LaCr4C4 in I4/m | r2SCAN | centre of gravity of the occupied C 2p states with respect to the Fermi energy: -3.99 eV
CsLiAc2O4 in Cmcm | r2SCAN | Vzz at the Cs nucleus: 8.30 ×10²¹ V/m² | EFG asymmetry parameter η at the Cs site: 0.57 | Cs NQCC (absolute value): 0.689 MHz | maximum cesium nuclear quadrupole resonance (NQR) frequency: 0.143 MHz | Vzz at the Li nucleus: -0.195 ×10²¹ V/m² | EFG asymmetry parameter η at the Li site: 0.77
La4Rh7Bi6 in Im-3m | r2SCAN | superconducting pairing gap: 0.14 meV | relative variation of the superconducting energy gap Δ: 49 % | London penetration length: 98 nm | coherence length in the superconducting state: 310 nm | electronic specific heat coefficient γ including electron-phonon enhancement: 35 mJ/(K² mol of formula units) | total DOS at the Fermi level (both spins): 0.57 per eV per atom
Sc2MgPd4Sn in R-3m | r2SCAN | per-atom electron population of the occupied Sn(5p) states: 3.2 | centre of gravity of the occupied Sn 5p states with respect to the Fermi energy: -3.27 eV
CsNa2CuS2 in I4/mmm | r²SCAN+rVV10 | hole eff. mass (ab plane): 4.9 m_e | hole eff. mass (c direction): 1.1 m_e
Gd2YMg3Rh2Pd in Amm2 | r2SCAN | per-atom electron population of the occupied Rh(4d) states: 8.6 | centre of gravity of the occupied Rh 4d states with respect to the Fermi energy: -2.34 eV | per-atom electron population of the occupied Pd(4d) states: 9.6 | centre of gravity of the occupied Pd 4d states with respect to the Fermi energy: -3.56 eV
MnCrF4 in P21/c, at 300 K | r²SCAN+U | frequency ω at which the normalized cumulative κL reaches 50%: 65 cm-1 | frequency ω at which the normalized cumulative κL reaches 90%: 203 cm-1
calcium selenogallate in Fddd, small electron polaron | r2SCAN (remark: no self-trapped carrier was found) | self-trapping energy: 0.00 eV
Zr5In2Si2 in Cmce | r2SCAN | abs. cross section per particle volume (small sphere in water, 400–700 nm): 14 μm²/μm³ | abs. cross section per particle volume (small sphere in water, 700–1350 nm): 5.2 μm²/μm³
ScAuAl (0001) surface in P-62c, Sc3Au-terminated, with Au beneath and, on the other side, Au-terminated, with 3 Al beneath | r2SCAN | surface energy averaged over both terminations: 1.62 J/m^2 | average isotropic surface stress (positive = tensile): 0.8 N/m
NbRuSi2 in P4/nmm | PET-OMat-S (machine-learned potential) | elastic constant C44: 107.2 GPa | isotropic Poisson ratio (VRH): 0.252 | longitudinal sound velocity vl (polycrystalline): 6.409 km s⁻¹ | polycrystalline shear wave velocity: 3.690 km s⁻¹ | Debye temperature from elastic wave velocities: 492.6 K
RbAgSn2Br6 in R3 | r²SCAN+rVV10 | distance to the convex hull: 74 meV atom⁻¹ | cohesive energy Ec: 2.92 eV per atom | mass density: 4.37 g/cc | E_form (SOC): -0.934 eV per atom
amorphous Te-Ge-As (32 at.% Ge and 24 at.% As, balance Te) | r²SCAN+rVV10 (remark: a learned potential made the glass; this method failed its lab check; its conductivities tend to be low) | κAF at 300 K: 0.150 W/(m·K) | Dth at 300 K: 0.114 mm²/s
Zr3Rh4P4 in Immm | r2SCAN | abs. cross section per particle volume (small sphere in water, 400–700 nm): 11 μm²/μm³ | abs. cross section per particle volume (small sphere in water, 700–1350 nm): 4.7 μm²/μm³
Ni2Th7O12 in Cmmm | r2SCAN | V/N: 15 Å³ per atom
MgBeSe2 in I-42d | r2SCAN | distance to the convex hull: 44 meV atom⁻¹ | cohesive energy Ec: 3.80 eV per atom | mass density: 3.72 g/cc
Y2Ag2Al in Immm | r2SCAN | worst-axis ρ0λ: 16.7 ×10⁻¹⁶ Ω m² | degree of spin polarization of the current: -7 %
HgCdTe2 in I-42d | r²SCAN+rVV10 | bulk modulus: 43 GPa
Nb4GaC2 (10-11) surface in P63/mmc | r2SCAN | work function Φ: 4.0 eV
MnNb4O12 in P1, at 600 K | r²SCAN+U | κL along a: 2.8 W/(m·K) | b-direction phonon thermal conductivity kph: 2.8 W/(m·K) | LTC along the c-axis: 2.3 W/(m·K)
Na4Ba3SrAs4 in P-43m | PBEsol (remark: doubtful) | mean clamped-ion dielectric constant: 6.873 | n∞ (orientational average): 2.622
Tm2SnTe in I41/amd | HSE06 (remark: 4f moments left out) | net magnetization: 0.0 μ_B/atom
Mo3Fe3CH2 in Fd-3m | r2SCAN | maximum magnetic moment on an individual atom: 2.65 μ_B | net magnetization: 0.98 T | magnitude of the spin polarisation P at the Fermi energy: 34 % | magnetic energy difference ΔE = E_other − EFM (lowest-energy other order): 39 meV per magnetic atom
Ca3AlP3 in Pnma, Li substituting for Ca, site 4c at 0.27 0.25 0.29, in the growth that favours it most | r²SCAN with HSE06 band edges | E_form at the VBM (q = +1): 0.95 eV | E_form at the VBM (q = 0): 1.04 eV | E_form at the VBM (q = -1): 1.40 eV
UHf2O6 in C2/m | PBEsol | net magnetization: 0.2 μ_B/atom
La2Te2HF in P-6m2 | BLYP | harmonic mean of the directional hole effective masses: 0.712 m_e | shear modulus (VRH average): 33.55 GPa | VRH Young's modulus: 84.12 GPa | elastic constant C11: 104.3 GPa | elastic constant C12: 42.57 GPa
SrRh4P3 in P4/mmm | optB86b-vdW | mean density of states in a window of roughly ±0.2 eV centred on EF: 0.354 states/eV per atom
hexagonal Zr(0001) deposited on cubic Li3Sb(111) | r²SCAN+rVV10 | shortest film–substrate distance: 2.88 angstrom | interface dipole potential: 1.82 eV
Sc2ZrGa4 in Immm | r2SCAN | elastic modulus c11: 97.5 GPa | elastic modulus c12: 75.4 GPa | elastic modulus c13: 68.5 GPa | elastic modulus c22: 201 GPa | elastic modulus c23: 42.3 GPa | elastic modulus c33: 205 GPa
PtSn3S8 in R-3m | r²SCAN+rVV10 and r²SCAN | frequency ω of the strongest infrared-active mode: 237 cm-1 | infrared intensity IIR of the strongest IR-active phonon: 2025 km/mol | summed IR intensity ΣI_IR: 3442 km/mol | highest polar LO phonon frequency: 343 cm-1
MgS in P4 | r2SCAN | formation enthalpy: -1.6 eV per atom; vs measured: MgS (rock-salt, Fm-3m): formation enthalpy -351 kJ/mol (298 K)
Sc5Ni2 in C2/c | r2SCAN | per-atom electron population of the occupied Sc(3d) states: 1.9 | centre of gravity of the occupied Sc 3d states with respect to the Fermi energy: -1.38 eV | per-atom electron population of the occupied Ni(3d) states: 8.8 | centre of gravity of the occupied Ni 3d states with respect to the Fermi energy: -2.34 eV